1. monoclinic Li$_2$CO$_3$: revPBE volume of the unit cell (24 atoms) 255.8 Å³
2. HfZrO$_4$ (space group Pc): MACE-MPA-0 (machine-learned potential) volume of the unit cell (12 atoms) 138.5 Å³, volume per atom 11.54 Å³